r²SCAN predicts that Cu<sub>64</sub>Y<sub>23</sub>Ti<sub>13</sub> glass (remark: a learned potential made the glass; this method failed its lab check) has a total thermal conductivity at 300 K of 5.15 W/m·K, a charge-carrier thermal conductivity at 300 K of 4.59 W/m·K and a lattice component of the thermal conductivity at 300 K of 0.56 W/m·K.
r²SCAN predicts that Ca<sub>68</sub>Zr<sub>20</sub>B<sub>7</sub>Mg<sub>5</sub> glass (remark: a learned potential made the glass; the alloy has partly unmixed; this method failed its lab check) has a total thermal conductivity at 300 K of 6.61 W/m·K, a charge-carrier thermal conductivity at 300 K of 6.23 W/m·K and a lattice component of the thermal conductivity at 300 K of 0.38 W/m·K.